Calculated properties

r2SCAN with HSE06 band edges run on Sr6Y2Ga4O15 [C2, monoclinic], magnesium on the yttrium site, in the growth that favours it most finished: E_f(q = +1, EF = E_VBM) = 0.49 eV, E_f(q = -1, EF = E_VBM) = 2.52 eV
r2SCAN+rVV10 with HSE06 band edges run on PtO2 [P63mc], V on Pt's site, in equilibrium with the phases into which the crystal would decompose finished: E_f(q = +1, EF = E_VBM) = 0.64 eV, E_f(q = 0, EF = E_VBM) = 1.59 eV, E_f(q = -1, EF = E_VBM) = 3.57 eV
r2SCAN+rVV10 with HSE06 band edges run on CsTmS2 [R-3m, rhombohedral], thulium vacancy, in the growth that favours it most (remark: further charges may be stable) finished: E_f(q = +3, EF = E_VBM) = 1.84 eV, E_f(q = +2, EF = E_VBM) = 2.28 eV, E_f(q = +1, EF = E_VBM) = 2.68 eV, E_f(q = 0, EF = E_VBM) = 4.12 eV, E_f(q = -1, EF = E_VBM) = 5.00 eV, E_f(q = -2, EF = E_VBM) = 6.11 eV
r2SCAN+rVV10 with HSE06 band edges run on orthorhombic Sb2Se3 [Pnma], Br on Se's site, site 4c at 0.24 0.25 0.23, in the growth that favours it most (remark: The perfect crystal gains by a distortion that a defect or a carrier set off in another calculation, so it is probably unstable at 0 K, and these numbers are for the undistorted form) finished: E_f(q = +1, EF = E_VBM) = 0.27 eV, E_f(q = -1, EF = E_VBM) = 1.38 eV
r2SCAN+rVV10 with HSE06 band edges run on Ba2CaBi2 [Cmc2_1, orthorhombic], hydrogen interstitial defect, in the growth that favours it most finished: E_f(q = +1, EF = E_VBM) = 0.81 eV, E_f(q = -1, EF = E_VBM) = 1.65 eV
r2SCAN+rVV10 with HSE06 band edges run on Mg2BrCl3 [R-3m], O on Cl's site, in the growth that favours it most finished: E_f(q = +1, EF = E_VBM) = 1.50 eV, E_f(q = 0, EF = E_VBM) = 2.76 eV, E_f(q = -1, EF = E_VBM) = 4.77 eV
r2SCAN with HSE06 band edges run on RTP (rubidium titanyl phosphate), barium on the rubidium site, site 4a at 0.12 0.78 0.25, in the growth that favours it most (remark: further charges may be stable) finished: E_f(q = +1, EF = E_VBM) = -3.70 eV
r2SCAN with HSE06 band edges run on Tl3BS3 [P2_1/m, monoclinic], interstitial sulfur, in the growth that favours it most (remark: further charges may be stable) finished: E_f(q = 0, EF = E_VBM) = 0.52 eV, E_f(q = -1, EF = E_VBM) = 2.18 eV, E_f(q = -2, EF = E_VBM) = 2.71 eV
r2SCAN with HSE06 band edges run on CaTe2O5 [P2_1/c, monoclinic], antimony on the tellurium site, site 4e at 0.35 0.14 0.49, in the growth that favours it most finished: E_f(q = +1, EF = E_VBM) = 0.10 eV, E_f(q = 0, EF = E_VBM) = 1.51 eV, E_f(q = -1, EF = E_VBM) = 3.22 eV
r2SCAN+rVV10 with HSE06 band edges run on K6Na3GaSb4 [P6_3/mmc, hexagonal], carbon on the antimony site, site 6h at 0.48 0.96 0.25, in the growth that favours it most finished: E_f(q = +2, EF = E_VBM) = 3.35 eV, E_f(q = +1, EF = E_VBM) = 3.65 eV, E_f(q = 0, EF = E_VBM) = 4.03 eV, E_f(q = -1, EF = E_VBM) = 5.15 eV
r2SCAN with HSE06 band edges run on BiTeO4 [C2, monoclinic], sulfur on the oxygen site, site 4c at 0.1 0.3 0.36, in the growth that favours it most (remark: further charges may be stable) finished: E_f(q = +4, EF = E_VBM) = -1.52 eV, E_f(q = +1, EF = E_VBM) = 3.73 eV, E_f(q = 0, EF = E_VBM) = 4.66 eV
r2SCAN with HSE06 band edges run on LaPdSbO6 [P312], Pd on Sb's site, in equilibrium with the phases into which the crystal would decompose finished: E_f(q = -1, EF = E_VBM) = 3.07 eV
r2SCAN with HSE06 band edges run on walstromite (BaCa2Si3O9), fluorine on the oxygen site, site 2i at 0.4 0.11 0.23, in the growth that favours it most finished: E_f(q = +1, EF = E_VBM) = -2.72 eV, E_f(q = 0, EF = E_VBM) = 2.59 eV, E_f(q = -1, EF = E_VBM) = 7.04 eV
r2SCAN with HSE06 band edges run on SrGa2As2 [P2/m, monoclinic], germanium on the arsenic site, site 2m at 0.45 0 0.25, in the growth that favours it most finished: E_f(q = 0, EF = E_VBM) = 0.44 eV, E_f(q = -1, EF = E_VBM) = 0.45 eV
r2SCAN with HSE06 band edges run on SnGeO4 [I4_1md, tetragonal], antimony on the tin site, in the growth that favours it most (remark: further charges may be stable) finished: E_f(q = +1, EF = E_VBM) = -2.90 eV
r2SCAN with HSE06 band edges run on La3BO3N2 [Pnma, orthorhombic], silicon on the boron site, in the growth that favours it most finished: E_f(q = +1, EF = E_VBM) = -0.16 eV
r2SCAN with HSE06 band edges run on BaSnF6 [R-3], Nd on Ba's site, in the growth that favours it most finished: E_f(q = +1, EF = E_VBM) = -4.24 eV, E_f(q = -1, EF = E_VBM) = 8.44 eV
r2SCAN+rVV10 with HSE06 band edges run on Mg2Cd2TeSe3 [C2, monoclinic], cadmium vacancy, in the growth that favours it most finished: E_f(q = +4, EF = E_VBM) = 2.07 eV, E_f(q = +3, EF = E_VBM) = 1.44 eV, E_f(q = +2, EF = E_VBM) = 1.18 eV, E_f(q = 0, EF = E_VBM) = 2.57 eV, E_f(q = -1, EF = E_VBM) = 3.00 eV, E_f(q = -2, EF = E_VBM) = 4.59 eV
r2SCAN with HSE06 band edges run on Cu3GaAl2Se6 [C2, monoclinic], terbium on the copper site, site 2a at 0 0 0, in the growth that favours it most (remark: further charges may be stable) finished: E_f(q = +2, EF = E_VBM) = 0.86 eV, E_f(q = +1, EF = E_VBM) = 2.38 eV, E_f(q = 0, EF = E_VBM) = 3.72 eV, E_f(q = -1, EF = E_VBM) = 6.05 eV, E_f(q = -2, EF = E_VBM) = 8.18 eV
r2SCAN with HSE06 band edges run on CuZn2AlSe4 [I-42m, tetragonal], magnesium on the aluminum site, in the growth that favours it most finished: E_f(q = 0, EF = E_VBM) = 1.15 eV, E_f(q = -1, EF = E_VBM) = 1.26 eV